Calculated properties

Mg4IrCu2 in R-3m, No. 166 was studied in DFT (r2SCAN), where its Ir 5d orbital occupancy per atom equals 8.7, its centre of gravity of the occupied Ir 5d states with respect to the Fermi energy equals -2.26 eV, its Cu 3d orbital occupancy per atom equals 9.9 and its centre of gravity of the occupied Cu 3d states with respect to the Fermi energy equals -3.06 eV. NaGd2TaO6 in P21/c, No. 14 was studied in DFT (r2SCAN), where its Gd 5d orbital occupancy per atom equals 1.2, its centroid of the occupied Gd 5d PDOS (E_VBM = 0) equals -2.33 eV, its Gd 4f orbital occupancy per atom equals 7.1, its centroid of the occupied Gd 4f PDOS (E_VBM = 0) equals -2.21 eV, its Ta 5d orbital occupancy per atom equals 2.3 and its centroid of the occupied Ta 5d PDOS (E_VBM = 0) equals -3.30 eV. Within DFT (r2SCAN), Sc3Ag2In in P4/mmm, No. 123 is found to have a Sc 3d orbital occupancy per atom of 1.8, a centre of gravity of the occupied Sc 3d states with respect to the Fermi energy of -1.75 eV, an Ag 4d orbital occupancy per atom of 9.7, a centre of gravity of the occupied Ag 4d states with respect to the Fermi energy of -5.36 eV, an In 5s orbital occupancy per atom of 1.2 and a centre of gravity of the occupied In 5s states with respect to the Fermi energy of -5.98 eV. Cu3Fe2(SeO3)6 in P21/c, No. 14 was studied in r²SCAN+U, where its O 2p orbital occupancy per atom equals 5.0 and its centroid of the occupied O 2p PDOS (E_VBM = 0) equals -2.99 eV. Tl5InO4 in C2/m was studied in r²SCAN+rVV10, where its Tl 6s orbital occupancy per atom equals 1.6, its centroid of the occupied Tl 6s PDOS (E_VBM = 0) equals -4.19 eV, its Tl 6p orbital occupancy per atom equals 0.9, its centroid of the occupied Tl 6p PDOS (E_VBM = 0) equals -3.26 eV, its In 5s orbital occupancy per atom equals 0.6 and its centroid of the occupied In 5s PDOS (E_VBM = 0) equals -5.00 eV. Within DFT (r2SCAN), YScCTe in P-3m1, No. 164 is found to have an Y 4d orbital occupancy per atom of 1.9, a Sc 3d orbital occupancy per atom of 1.7, a C 2p orbital occupancy per atom of 3.5, a centre of gravity of the occupied C 2p states with respect to the Fermi energy of -1.81 eV, a Te 5s orbital occupancy per atom of 1.7 and a centre of gravity of the occupied Te 5s states with respect to the Fermi energy of -11.61 eV. Y2ScGe2 in Immm, No. 71 was studied in DFT (r2SCAN), where its Ge 4p orbital occupancy per atom equals 3.2 and its centre of gravity of the occupied Ge 4p states with respect to the Fermi energy equals -2.65 eV. ScTi in Pmmn, No. 59 was studied in DFT (r2SCAN), where its Sc 3d orbital occupancy per atom equals 1.9, its centre of gravity of the occupied Sc 3d states with respect to the Fermi energy equals -0.96 eV, its Ti 3d orbital occupancy per atom equals 2.9 and its centre of gravity of the occupied Ti 3d states with respect to the Fermi energy equals -1.08 eV. Within DFT (r2SCAN), europium iron arsenide in I4/mmm, No. 139 is found to have a Eu 5d orbital occupancy per atom of 1.6, a Eu 4f orbital occupancy per atom of 6.9, a centre of gravity of the occupied Eu 4f states with respect to the Fermi energy of -0.34 eV, a Fe 3d orbital occupancy per atom of 6.7, a centre of gravity of the occupied Fe 3d states with respect to the Fermi energy of -2.97 eV and an As 4s orbital occupancy per atom of 1.6. Ti6AuIn in Pm-3, No. 200 was studied in DFT (r2SCAN), where its Ti 3d orbital occupancy per atom equals 3.0, its centre of gravity of the occupied Ti 3d states with respect to the Fermi energy equals -1.10 eV, its Au 5d orbital occupancy per atom equals 9.4, its centre of gravity of the occupied Au 5d states with respect to the Fermi energy equals -5.41 eV, its In 5s orbital occupancy per atom equals 1.2 and its centre of gravity of the occupied In 5s states with respect to the Fermi energy equals -6.47 eV. HoZn2 in Imma was studied in DFT (r2SCAN), where its Ho 5d orbital occupancy per atom equals 2.7, its centre of gravity of the occupied Ho 5d states with respect to the Fermi energy equals -1.97 eV, its Zn 3d orbital occupancy per atom equals 9.9 and its centre of gravity of the occupied Zn 3d states with respect to the Fermi energy equals -7.26 eV. Ba6Y2Ti4O17 in P63/mmc, No. 194 was studied in DFT (r2SCAN), where its Ba 5p orbital occupancy per atom equals 5.9, its centroid of the occupied Ba 5p PDOS (E_VBM = 0) equals -10.99 eV, its Y 4d orbital occupancy per atom equals 1.3, its centroid of the occupied Y 4d PDOS (E_VBM = 0) equals -2.82 eV, its Ti 3d orbital occupancy per atom equals 2.1 and its centroid of the occupied Ti 3d PDOS (E_VBM = 0) equals -2.80 eV.